{"formula": "Ga2CS", "sg": "I-42d", "xc": "r2SCAN", "remark": "doubtful: two programs disagree under PBEsol", "lattice constant a [Å]": 5.072, "lattice constant c [Å]": 9.810, "mean distance to the nearest neighbour [Å]": 2.086, "shortest distance from C to its first shell of neighbours [Å]": 1.977, "longest distance from C to its first shell of neighbours [Å]": 1.977}
{"formula": "monolayer MoTe2 on Ti(10-11)", "xc": "r²SCAN+rVV10", "unrelaxed work of separation [J/m²]": 1.794, "spacing [Å]": 2.366, "work function of the contact [eV]": 4.065, "change of vacuum level on adding the sheet [eV]": 0.237}
{"formula": "C14H12F2N4S2", "sg": "P-1", "xc": "r²SCAN+rVV10", "mean Bader basin volume (C) [Å³]": 9.0, "mean Bader basin volume (H) [Å³]": 6.2, "mean Bader basin volume (N) [Å³]": 14.7, "mean Bader basin volume (S) [Å³]": 25.0, "mean Bader basin volume (F) [Å³]": 15.1}
{"formula": "cubic ThN(100)/rhombohedral GeTe(11-20) junction", "xc": "r²SCAN+rVV10", "remark": "this method failed a lab check: work of separation", "work of separation [J/m²]": 1.75}
{"formula": "Ga3HfBr7", "sg": "Cm", "xc": "r²SCAN+rVV10", "theoretical least direct gap with spin-orbit coupling [eV]": 2.60}
{"formula": "MnTi4S8", "sg": "P-3m1", "xc": "HSE06", "theoretical band gap [eV]": 0.5}
{"formula": "FePdNi4", "sg": "P-3m1", "case": "(2+2) SL", "xc": "LDA", "remark": "doubtful: it includes the strain energy of another functional's geometry", "formation energy [eV/atom]": 0.1}
{"formula": "Fe3PbGe2", "sg": "Cmmm", "xc": "r2SCAN", "volume [Å³/atom]": 16}
{"formula": "TlFeCrS3", "sg": "P2_1/m", "xc": "r2SCAN", "volume [Å³/atom]": 21}
{"formula": "FrLiHgS2", "sg": "I-4m2", "xc": "r2SCAN", "lowest optical phonon at the zone centre (negative if imaginary) [cm⁻¹]": 39.11, "mean electronic relative permittivity": 5.160, "long-wavelength refractive index (mean over directions)": 2.272}
{"formula": "LaCoSi3", "sg": "I4mm", "xc": "PBEsol+DMFT at 600 K with a fixed double counting", "magnetic ions' share of the states at the poorer edge of the gap by DMFT, taken as 0 if there is no gap or a wide band sets it [%]": 0.00}
{"formula": "TaRuCu", "sg": "I4mm", "xc": "PBEsol", "resistivity at 300 K [μΩ cm]": 24}
{"formula": "Cs6NpO6", "sg": "R-3", "xc": "r2SCAN", "energy above hull [meV/atom]": 0.0, "cohesive energy [eV/atom]": 4.03, "density [g/cm³]": 5.78, "formation energy with spin-orbit coupling [eV/atom]": -2.093}
{"formula": "C24H22Cl6N6O4Zn", "sg": "C2", "xc": "r²SCAN+rVV10", "electrons per atom (filled shells, Zn 3d)": 10, "band centre from the valence band top (filled shells, Zn 3d) [eV]": -4.47, "electrons per atom (filled shells, C 2p)": 2.7, "band centre from the valence band top (filled shells, C 2p) [eV]": -4.82, "electrons per atom (filled shells, O 2p)": 4.5, "band centre from the valence band top (filled shells, O 2p) [eV]": -3.43}
{"formula": "Pd2PtAu2", "sg": "R-3m", "xc": "HSE06", "theoretical band gap [eV]": 0.0}
{"formula": "Y3MgPd2CuAl2", "sg": "Amm2", "xc": "r2SCAN", "permittivity at 633 nm (ε1)": -2.5, "permittivity at 633 nm (ε2)": 17}